Computed values

AgGa7Al3 in P3m1 was studied in r2SCAN meta-GGA, where its unit-cell volume (Z = 1) equals 197.2 Å³.
Au2Cu3 in R-3m was studied in SOGGA, where its unit-cell volume (hexagonal axes) equals 207.0 Å³ and its number of atoms in the cell equals 15.